Computed values

compound, symmetry, theory, remark, result
osmium silver copper oxide (OsAg2CuO4), P2/m, MACE-MPA-0 (machine-learned potential), doubtful: it relaxed to a cell whose proportions differ from the given one's by over 8%, volume of the unit cell (Z = 1) 107.5 Å³
Sc-Pd-In-Ga compound ScPd2InGa2, P-3m1, r2SCAN meta-GGA, -, volume of the unit cell 103.5 Å³; number of formula units Z 1; volume per atom 17.25 Å³
calcium chromium sulfide (Ca18CrS19), P-1, r2SCAN meta-GGA, -, volume of the unit cell (Z = 1) 865.3 Å³; volume per atom 22.77 Å³
Ru-Zn compound Ru3Zn, Pmmm, HSE06 hybrid DFT, -, volume of the unit cell 53.37 Å³; number of atoms in the cell 4
CdCl2-type nickel bromide, R-3m, r2SCAN meta-GGA, -, volume of the unit cell (hexagonal axes) 222.4 Å³; number of atoms in the cell 9
lutetium copper oxide (Lu2Cu2O5), Pna21, r2SCAN meta-GGA, -, volume of the unit cell 448.9 Å³; number of formula units Z 4
BaAg2SnS4, I222, r2SCAN meta-GGA, -, volume of the unit cell 406.7 Å³; number of formula units Z 2
GeLi2PbS4, I-42m, HSE06 hybrid DFT, -, volume of the unit cell (Z = 2) 333.3 Å³
magnesium beryllium phosphide (MgBe2P2), P-3m1, PET-OMAD-S (machine-learned potential), -, volume of the unit cell (Z = 1) 70.47 Å³
Co-Pd-Ni compound CoPd3Ni4, I4/mmm, HISS, -, volume of the unit cell (16 atoms) 215.3 Å³
Hf-Rh-Ga compound HfRhGa2, I4mm, r2SCAN meta-GGA, -, volume of the unit cell (80 atoms) 1296 Å³
cobalt nickel silicide (Co2NiSi6), I4/mmm, GGA-PBE, -, volume of the unit cell 232.6 Å³; number of atoms in the cell 18